{"formula": "CoAuTe4", "sg": "C2/m", "xc": "r2SCAN+rVV10", "imaginary dielectric function ε2 (interband only) at 3 eV": 13, "imaginary dielectric function ε2 (interband only) at 5 eV": 5.1}
{"formula": "AlBZn", "sg": "P-3m1", "xc": "DFT-r2SCAN", "imaginary dielectric function ε2 (interband only) at 0.5 eV": 104, "imaginary dielectric function ε2 (interband only) at 0.75 eV": 49, "imaginary dielectric function ε2 (interband only) at 1 eV": 54, "imaginary dielectric function ε2 (interband only) at 1.25 eV": 47, "imaginary dielectric function ε2 (interband only) at 1.5 eV": 37, "imaginary dielectric function ε2 (interband only) at 2 eV": 24}
{"formula": "AgNb2S4", "sg": "P3m1", "xc": "r2SCAN+rVV10", "imaginary dielectric function ε2 (interband only) at 0.5 eV": 0.02, "imaginary dielectric function ε2 (interband only) at 0.75 eV": 0.00, "imaginary dielectric function ε2 (interband only) at 1 eV": 0.01, "imaginary dielectric function ε2 (interband only) at 1.25 eV": 2.8, "imaginary dielectric function ε2 (interband only) at 1.5 eV": 5.2, "imaginary dielectric function ε2 (interband only) at 2 eV": 5.0}
{"formula": "ordered Mg0.5Zn0.5Hf2", "sg": "P4/mmm", "xc": "DFT-r2SCAN", "imaginary dielectric function ε2 (interband only) at 0.5 eV": 40, "imaginary dielectric function ε2 (interband only) at 0.75 eV": 34, "imaginary dielectric function ε2 (interband only) at 1 eV": 23, "imaginary dielectric function ε2 (interband only) at 1.25 eV": 31, "imaginary dielectric function ε2 (interband only) at 1.5 eV": 27, "imaginary dielectric function ε2 (interband only) at 2 eV": 21}
{"formula": "CrMoNiRh", "sg": "Pmmm", "xc": "DFT-r2SCAN", "imaginary dielectric function ε2 (interband only) at 3 eV": 28, "imaginary dielectric function ε2 (interband only) at 5 eV": 8.2}
{"formula": "Ba2InSn3Zn4", "sg": "P-4m2", "xc": "DFT-r2SCAN", "imaginary dielectric function ε2 (interband only) at 0.5 eV": 42, "imaginary dielectric function ε2 (interband only) at 0.75 eV": 26, "imaginary dielectric function ε2 (interband only) at 1 eV": 17, "imaginary dielectric function ε2 (interband only) at 1.25 eV": 14, "imaginary dielectric function ε2 (interband only) at 1.5 eV": 17, "imaginary dielectric function ε2 (interband only) at 2 eV": 22}
{"formula": "AuS3Se2Y6", "sg": "C2/m", "xc": "DFT-r2SCAN", "imaginary dielectric function ε2 (interband only) at 0.5 eV": 37, "imaginary dielectric function ε2 (interband only) at 0.75 eV": 36, "imaginary dielectric function ε2 (interband only) at 1 eV": 34, "imaginary dielectric function ε2 (interband only) at 1.25 eV": 28, "imaginary dielectric function ε2 (interband only) at 1.5 eV": 19, "imaginary dielectric function ε2 (interband only) at 2 eV": 10}
{"formula": "HfP4YZr2", "sg": "P2/m", "xc": "DFT-r2SCAN", "imaginary dielectric function ε2 (interband only) at 3 eV": 10, "imaginary dielectric function ε2 (interband only) at 5 eV": 9.9}